Calculated properties

When S_{i} in ε-indium sulfide (in the growth regime where the defect forms most readily) is calculated with r²SCAN with HSE06 band edges (remark: further charges may be stable), the formation energy with Fermi level in mid gap is 1.00 eV.

We ran r²SCAN with HSE06 band edges on Li_{Zn} in ordered Cd0.25Zn0.75Se in P-43m, #215 (in the growth regime where the defect forms most readily) (remark: further charges may be stable) and found that its formation energy with Fermi level in mid gap is 0.08 eV.

When Ta_{i} in tantalum platinum selenide (Ta2Pt3Se8) in Pbam, #55 (in the growth regime where the defect forms most readily) is calculated with r²SCAN with HSE06 band edges (remark: further charges may be stable), the formation energy with Fermi level in mid gap is 3.78 eV.

When N on O's site in AlGeO3 in P-31m (in the growth that favours it most) is calculated with r²SCAN with HSE06 band edges, the formation energy with Fermi level in mid gap is 3.03 eV.

When V_{Ag} in silver niobium oxide (AgNb3O8) in Ibam, #72 (μi fixed by the host's decomposition phases) is calculated with r²SCAN with HSE06 band edges (remark: further charges may be stable), the formation energy with Fermi level in mid gap is 0.26 eV.

When V_{Cu} in HfCu2Te2S in C2/m, #12 (4i site at (0.29, 0, 0.58), under the growth conditions most favorable for the defect) is calculated with r²SCAN with HSE06 band edges, the formation energy with Fermi level in mid gap is 0.05 eV.

When interstitial O in zircon-type ScVO4 in I41/amd (in the growth that favours it most) is calculated with r²SCAN with HSE06 band edges, the formation energy with Fermi level in mid gap is 2.69 eV.

When Cl on F's site in AuOF in R-3 (in equilibrium with the phases into which the crystal would decompose) is calculated with r²SCAN with HSE06 band edges, the formation energy with Fermi level in mid gap is 0.64 eV.

We ran r²SCAN with HSE06 band edges on O_{i} in H-type lanthanum disilicate (in the growth regime where the defect forms most readily) and found that its formation energy with Fermi level in mid gap is 0.34 eV.

When Ca vacancy in Ca3Ge2P4 in P21/c (site 4e at 0.22 0.18 0.01, in the growth that favours it most) is calculated with r²SCAN with HSE06 band edges (remark: further charges may be stable), the formation energy with Fermi level in mid gap is 1.87 eV.

When Y_{Zr} in ferroelectric orthorhombic zirconia (in the growth regime where the defect forms most readily) is calculated with r²SCAN with HSE06 band edges, the formation energy with Fermi level in mid gap is -0.02 eV.

When Fe_{Na} in cesium sodium telluride (CsNaTe) in P4/nmm, #129 (in the growth regime where the defect forms most readily) is calculated with r²SCAN+rVV10 with HSE06 band edges, the formation energy with Fermi level in mid gap is 1.24 eV.